{"compound": "Ba3SrIr2O9", "space_group": "C2/c", "system": "interchange of one Ba atom and one Sr atom, charge: 0", "method": "DFT (r2SCAN)", "site-exchange energy for two neighboring atoms [eV]": 1.40}
{"compound": "CeB2C2", "space_group": "P4/mbm", "system": "B and Ce on each other's sites, charge: 0", "method": "DFT (r2SCAN)", "remark": "ends as another defect, in which an exchanged atom lies far from the site that it was given", "site-exchange energy for two neighboring atoms [eV]": 9.43}
{"compound": "CaCTeO5", "space_group": "Pbca", "system": "Ca and Te on each other's sites, charge: 0", "method": "DFT (r2SCAN)", "site-exchange energy for two neighboring atoms [eV]": 2.06}
{"compound": "NiAs-type RhBi", "space_group": "P6_3/mmc", "system": "interchange of one Bi atom and one Rh atom, charge: 0", "method": "DFT (r2SCAN)", "site-exchange energy for two neighboring atoms [eV]": 3.85}
{"compound": "Hf2Ni12P7", "space_group": "P-6", "system": "interchange of one Hf atom and one Ni atom, charge: 0", "method": "DFT (r2SCAN)", "site-exchange energy for two neighboring atoms [eV]": 1.75}
{"compound": "1T-tin disulfide", "system": "interchange of one S atom and one Sn atom, charge: 0", "method": "r2SCAN+rVV10", "site-exchange energy for two neighboring atoms [eV]": 4.47}